First-principles data

B2 ScPt (Pm-3m, #221) by r2SCAN meta-GGA -> Sc-projected mean phonon frequency 203 cm^-1, Pt-projected mean phonon frequency 54 cm^-1
A15 W3Si by r2SCAN meta-GGA -> CIE L* 79, a* value -3, CIE 1976 b* coordinate -2, CIELAB chroma 4